## Pr$_3$Ni$_4$Ge$_4$ (No. 71)
r2SCAN results
energy of the highest-frequency phonon mode: 32 meV